| Crystal | Space group | Method | Result |
|---|---|---|---|
| Al<sub>3</sub>Hf | Fmmm | BEEF-vdW | cell volume V 276.6 Å³; number of formula units Z 4; volume per atom 17.29 Å³ |
| CuLiO<sub>2</sub> | P2<sub>1</sub>/c | r2SCAN+U | cell volume V 583.0 Å³; number of atoms in the cell 64 |